DFT-HSE06 gives tetragonal Cu<sub>2</sub>ZnSiSe<sub>4</sub> (I-4) a volume of the unit cell (16 atoms) of 344.5 Å³.